Simulation summary

ScZrCu$_4$Al$_2$ (P4/mmm); r2SCAN; resistivity × MFP, worst axis 17.4 ×10⁻¹⁶ Ω m²